Computed values

KLiSn2Cl6 in #1; r²SCAN+rVV10 shifted to the HSE06 gap; onset of direct absorption at 1 per μm: 4.19 eV; computed onset above band gap: 0.22 eV; onset of direct absorption at 10 per μm: 4.57 eV; direct absorption at 589 nm: 0.00 per μm; efficiency of an ideal solar cell 0.5 μm thick by direct absorption: 0.0 %
SrCa2F7 in #12; DFT (r2SCAN); elastic constant (C46): 6.3 GPa
Na3Ni3IO8 in #166; r²SCAN+U; field gradient Vzz (Na): -1.28 ×10²¹ V/m²; field gradient's asymmetry (Na): 0.31; quadrupole coupling size (Na): 3.22 MHz; highest NQR line (Na): 1.64 MHz; field gradient Vzz (Ni): -11.5 ×10²¹ V/m²; field gradient's asymmetry (Ni): 0.02
CuCdP in #216; DFT (r2SCAN); computed band gap: 0.0 eV
Na6Ca3P4S16 in R3m; DFT (r2SCAN); r2SCAN gap without the coupling: 2.74 eV
Pu2ClF4 in #166; r²SCAN+U; states at the Fermi level per eV per atom of its element (Pu 6d): 0.045; states at the Fermi level per eV per atom of its element (Pu 5f): 3.53; states at the Fermi level per eV per atom of its element (Cl 3p): 0.024; states at the Fermi level per eV per atom of its element (F 2p): 0.024
Fe4InSb12 in #204; DFT (r2SCAN); formation energy: 0.0 eV/atom
La2ZnPdO6 in #14; DFT (r2SCAN); electron mass (along b): 1.2 m_e; electron mass (at 9° from c): 1.5 m_e; electron mass (at 9° from the normal to the bc plane): 1.5 m_e
orthorhombic Pd2B(010)/cubic FeCo(110); r²SCAN+rVV10; work of separation: 3.15 J/m²; shortest distance across: 1.93 Å; contact potential: -0.42 eV
La2RhIrIn4 in #38; DFT (r2SCAN); plasma frequency: 3.59 eV; rms Fermi velocity: 5.23 ×10⁵ m/s; resistivity times mean free path: 20.8 ×10⁻¹⁶ Ω m²; lowest plasma frequency: 3.40 eV; highest plasma frequency: 3.73 eV; resistivity times mean free path along best axis: 18.7 ×10⁻¹⁶ Ω m²
pyrargyrite Ag3SbS3 in #161; hybrid DFT (HSE06); electronic permittivity: 7.70; refractive index: 2.77; birefringence: 0.154; reflectance below the gap: 0.221; electronic polarisability: 25.3 Å³ per formula unit; vs experiment: refractive index 3.1 (pyrargyrite, at 589 nm), size of the birefringence 0.203 (pyrargyrite, at 589 nm)
Sr2MgAu4Al3 in #115; DFT (r2SCAN); phonon energy below which half of the resistivity at 77 K lies: 5.7 meV
P-31c Ti3O(0001) on R-3m GeSb2Te4(0001); r²SCAN+rVV10 (remark: this method failed a lab check: work of separation); work of separation: 1.79 J/m²
YZrGe in #129; MACE-MPA-0 (machine-learned potential); elastic constant C44: 45.36 GPa; Poisson's ratio (Hill average): 0.255; longitudinal speed of sound in a polycrystal: 4.812 km/s; transverse speed of sound in a polycrystal: 2.761 km/s; elastic Debye temperature: 320.3 K
Ce5ON4 in #71; hybrid DFT (HSE06); computed band gap: 0.0 eV
Hf2TiP2 in #127; DFT (r2SCAN); mean interband ε2 from 800 to 2500 nm: 47